Simulation summary

## Al2AsP (Imm2)
PET-OMAD-S (machine-learned potential) results
unit cell volume: 137.4 Å³
number of formula units Z: 2